Simulation summary

At the r2SCAN level, CeYCu2Si2 [P-3m1] shows an energy above hull of 0.0 meV/atom, a cohesive energy of 4.89 eV/atom, a states at Fermi level of 0.46 per eV per atom, an unenhanced Sommerfeld coefficient of 6.48 mJ/(mol K²) and a density of 5.85 g/cm³.